[HSE] triclinic copper vanadium oxide (CuV2O6) in P-1: computed energy band gap = 3.32 eV